Simulation summary

AgNi2VS4 (P-42m) / r2SCAN meta-GGA / cell volume 165.5 Å³ / number of atoms in the cell 8
RuAsTe (P21/c) / r2SCAN meta-GGA / cell volume (Z = 4) 239.2 Å³ / volume per atom 19.93 Å³
HfTi₅N₆ (No. 12) / RPBE / cell volume 245.7 Å³ / number of formula units Z 2
RbCuSe (I4/mmm) / r2SCAN meta-GGA / cell volume (Z = 8) 878.1 Å³
WTaS2Se2 (P-6m2) / PBE+D3(BJ) / cell volume 115.7 Å³ / number of formula units Z 1
KBrF₂ (No. 194) / PBE0-1/3+SOC / cell volume 194.7 Å³ / number of formula units Z 2
BiSbRuFeO₆ (No. 146) / MACE-MPA-0 (machine-learned potential) / cell volume (hexagonal axes, 30 atoms) 389.7 Å³ / volume per atom 12.99 Å³
NiAu₂GeO₄ (No. 10) / r2SCAN+U / cell volume 95.36 Å³ / number of atoms in the cell 8
Ba₂SrHg₂ (No. 127) / r2SCAN meta-GGA / cell volume (Z = 2) 405.5 Å³ / volume per atom 40.55 Å³
LaNi₂GeSb (No. 129) / r2SCAN meta-GGA / cell volume 185.7 Å³ / number of formula units Z 2
YAg₂Au₄Al (No. 166) / r2SCAN meta-GGA / cell volume (hexagonal axes, Z = 3) 442.3 Å³
BiCu₃S₈ (No. 148) / r2SCAN+rVV10 / cell volume (hexagonal axes, Z = 3) 648.7 Å³ / volume per atom 18.02 Å³
CdHgSe₂ (No. 115) / r2SCAN meta-GGA / cell volume 117.2 Å³ / number of atoms in the cell 4
NiBr₂ (No. 166) / PBE+D3(BJ) / cell volume (hexagonal axes, Z = 3) 208.0 Å³ / volume per atom 23.12 Å³
Sn₃SiO₅ (No. 4) / r2SCAN meta-GGA / cell volume 285.7 Å³ / number of atoms in the cell 18 / volume per atom 15.87 Å³
Cd₄Se₃Te (No. 123) / DFT-LDA / cell volume 185.2 Å³ / number of formula units Z 1
InBN₂ (No. 115) / PBEsol+D3 / cell volume 39.13 Å³ / number of atoms in the cell 4
HfSnS₄ (No. 164) / optB88-vdW / cell volume (Z = 1) 137.1 Å³
KCaAs (F-43m) / r2SCAN+rVV10 / cell volume 349.8 Å³ / number of formula units Z 4
SrNiRuGe₂ (No. 119) / SevenNet-0 (machine-learned potential) / cell volume 192.2 Å³ / number of formula units Z 2 / volume per atom 19.22 Å³
MgThSe3 (Pnma) / r2SCAN+rVV10 / cell volume (Z = 4) 485.6 Å³ / volume per atom 24.28 Å³
GeSi₂O₆ (No. 21) / rigid-ion Morse (force field) / cell volume (Z = 2) 268.0 Å³
FeNi₂Cu (No. 123) / r2SCAN meta-GGA / cell volume 44.24 Å³ / number of atoms in the cell 4
Pb4SnTe5 (R-3m) / rev-vdW-DF2 / cell volume (hexagonal axes) 1060 Å³ / number of formula units Z 3